Computed values

r2SCAN gives RuScLa [P4/nmm] a V/N of 23.4 Å^3/atom.